Simulation summary

Crystal, Symmetry, Functional, Mass per unit volume [g/cm^3], Cohesive energy Ec [eV atom⁻¹], Density of states at the Fermi level [per eV per atom]
Co7 Pd1, "P-6m2, hexagonal", r2SCAN meta-GGA, 9.54, 4.59, 0.84